Computed values

Formula & Space group & System & Functional & Remark & Result \\
\hline
Cd$_2$HgMgSe$_4$ & I$\bar{4}$2m & lanthanum on the mercury site & DD-RSH-CAM & - & transition level above valence band (+1/0) 2.10 eV; transition level below conduction band (+1/0) 0.01 eV \\
3R-CuLaO$_2$ & - & carbon on the oxygen site & hybrid DFT (HSE06) & - & transition level above valence band (+4/+3) 0.46 eV; transition level below conduction band (+4/+3) 3.40 eV; transition level above valence band (0/-1) 2.36 eV; transition level below conduction band (0/-1) 1.51 eV; transition level above valence band (-1/-2) 3.00 eV; transition level below conduction band (-1/-2) 0.87 eV \\
YBS$_3$O$_{12}$ & C2/c & oxygen monovacancy, at (0.15, 0.15, 0.32), Wyckoff 8f & hybrid DFT (HSE06) & - & transition level above valence band (+2/0) 1.74 eV; transition level below conduction band (+2/0) 5.82 eV \\
RbBe2P3O10 & C2/c & Cu on Be's site & r²SCAN with HSE06 band edges & - & transition level above valence band (+1/0) 1.08 eV; transition level below conduction band (+1/0) 6.52 eV; transition level above valence band (0/-1) 4.33 eV; transition level below conduction band (0/-1) 3.27 eV \\
Bi$_2$Mg$_2$Sr & P$\bar{3}$m1 & interstitial magnesium & r²SCAN+rVV10 with HSE06 band edges & further charges may be stable & transition level above valence band (+2/+1) 0.45 eV; transition level below conduction band (+2/+1) 0.68 eV; transition level above valence band (+1/0) 0.74 eV; transition level below conduction band (+1/0) 0.39 eV \\
strontium titanium oxide & P4mm & lanthanum on the strontium site & hybrid DFT (HSE06) & By its imaginary polar vibration the perfect crystal would distort at 0 K, and these numbers are for the undistorted form & transition level above valence band (+1/0) 3.36 eV; transition level below conduction band (+1/0) 0.00 eV \\
smirnite (Bi$_2$O$_5$Te) & - & interstitial oxygen & hybrid DFT (HSE06) & further charges may be stable & transition level above valence band (0/-2) 2.02 eV; transition level below conduction band (0/-2) 1.12 eV \\
monoclinic HfO2 & P21/c & C on O's site next to W on Hf's site & DFT (r2SCAN) & some electrons of C_O–W_Hf(-4) may be the host's own; C_O–W_Hf can rearrange into a lower defect & transition level above valence band (-3/-4) 4.71 eV \\
monoclinic lanthanum oxyorthosilicate & - & magnesium on the lanthanum site, Wyckoff position 4e at (0.01, 0.12, 0.23) & hybrid DFT (HSE06) & - & transition level above valence band (+2/+1) 1.05 eV; transition level below conduction band (+2/+1) 5.18 eV; transition level above valence band (+1/-1) 1.53 eV; transition level below conduction band (+1/-1) 4.71 eV \\
In$_2$Sr$_3$P$_4$ & Pnnm & strontium monovacancy, Wyckoff position 4g (0.29, 0.2, 0) & r²SCAN+rVV10 with HSE06 band edges & further charges may be stable & transition level above valence band (-1/-2) 0.21 eV; transition level below conduction band (-1/-2) 1.12 eV \\
Al$_4$CdAs$_4$Se & R3m & carbon on the arsenic site, site 3a: 0 0 0.85 & DD-RSH-CAM & - & transition level above valence band (0/-1) 0.09 eV; transition level below conduction band (0/-1) 2.33 eV \\
Sn5(BF4)F9 & P21/c & O on F's site, site 4e at 0.36 0.64 0.61 & hybrid DFT (HSE06) & - & transition level above valence band (+1/-1) 1.96 eV; transition level below conduction band (+1/-1) 2.96 eV \\